{"formula": "yttrium iron carbide (Y3FeC4)", "sg": "Immm", "xc": "r2SCAN meta-GGA", "volume of the unit cell [Å³]": 220.8, "number of atoms in the cell": 16}